Simulation summary

* tetragonal ScPd5Ge (scandium palladium germanide) (No. 123), (112)-oriented surface: r2SCAN meta-GGA r2SCAN-calculated energy of nondissociative adsorption of H2S -0.76 eV